Calculated properties

Pb4Hf3RuO12 (P4/mmm) / PBEsol+DMFT / γ: 31.76 mJ/(mol K²)
AsGaNi₆ (P4/mmm, no. 123) / PBEsol+DMFT / γ: 18.760 mJ/(mol K²)
IrSiTi (P6̄2m, no. 189) / PBEsol+DMFT / γ: 6.261 mJ/(mol K²)
N₃TiW₂ (P6₃mc, no. 186) / PBEsol+DMFT / γ: 9.768 mJ/(mol K²)
Co2Pd2GeSi (P4mm) / PBEsol+DMFT / γ: 32.280 mJ/(mol K²)
Heusler TiCo2Al (Fm-3m), +2% uniaxial strain along [001] / PBEsol+DMFT / γ: 15.128 mJ/(mol K²)
Sc₂Te₄Ti (Cmmm, no. 65), in the unit cell of Sc₂HfTe₄ / PBEsol+DMFT / γ: 36.477 mJ/(mol K²)
CoSiTi (Pnma, no. 62) / PBEsol+DMFT / γ: 7.395 mJ/(mol K²)
Ti3Ga (I4/mmm) / PBEsol+DMFT / γ: 11.280 mJ/(mol K²)
B₆NbZr₂ (P6/mmm, no. 191) / PBEsol+DMFT / γ: 4.545 mJ/(mol K²)
ordered Ba₀.₅Sr₀.₅FeC₃ (Fm3̄m, no. 225) / PBEsol+DMFT / γ: 20.420 mJ/(mol K²)
STeV (P3m1, no. 156) / PBEsol+DMFT / γ: 26.157 mJ/(mol K²)